First-principles data

PET-OMat-S (machine-learned potential) run on Au5In2Sn [I4/mmm] finished: unit-cell volume = 330.5 Å³, number of formula units Z = 2
DFT-PBEsol run on hexagonal Pd2Ge [P-62m] finished: unit-cell volume = 132.3 Å³, number of formula units Z = 3
r2SCAN+U run on orthorhombic CsMgTiF6 [Imma] finished: unit-cell volume (Z = 4) = 566.3 Å³
DFT-PBE run on Cd2BiAsS6 [P-31c] finished: unit-cell volume = 514.6 Å³, number of atoms in the cell = 20
DFT (LDA) run on rock-salt GeC [Fm-3m] finished: unit-cell volume = 81.43 Å³, number of atoms in the cell = 8, volume per atom = 10.18 Å³
r2SCAN+rVV10 run on tetragonal MgSe [P4/nmm] finished: unit-cell volume (4 atoms) = 95.08 Å³
PET-MAD-S 1.6 (machine-learned potential) run on GaAl3Sb3As [Pmm2] finished: unit-cell volume (8 atoms) = 221.6 Å³, volume per atom = 27.70 Å³
r2SCAN+rVV10 run on tetragonal SrBiO2I [I4mm] finished: unit-cell volume (10 atoms) = 225.3 Å³, volume per atom = 22.53 Å³